DFT results

- Ti4AlGeC2 (No. 187): DFT-r2SCAN D(E_F) 0.38 per eV per atom
- CuCo4GaS8 (F-43m), at 300 K: DFT-r2SCAN κ_lat 21 W/m·K, lattice thermal conductivity without isotope scattering 21 W/m·K, phonon thermal conductivity for a grain size of 100 nm 8.5 W/m·K, lattice component of thermal diffusivity 9.1 mm²/s, volumetric heat capacity at constant volume 2.29 MJ/(m³ K), anharmonic phonon line width in % of frequency (heat-capacity-weighted average) 0.54
- Li2CdTi6C3 (No. 8): vdW-DF-C09 (remark: doubtful: it includes the strain energy of another functional's geometry) E_mix (ref. LiTi2C and CdTi2C, both R3m) -22.81 meV per atom
- La3Cu2Zn2Si4 (No. 71): DFT-r2SCAN per-atom electron population of the occupied La(5d) states 2.4, centroid of the occupied La 5d PDOS (E_F = 0) -2.33 eV, per-atom electron population of the occupied La(4f) states 0.2, centroid of the occupied La 4f PDOS (E_F = 0) -1.91 eV, per-atom electron population of the occupied Cu(3d) states 9.7, centroid of the occupied Cu 3d PDOS (E_F = 0) -3.44 eV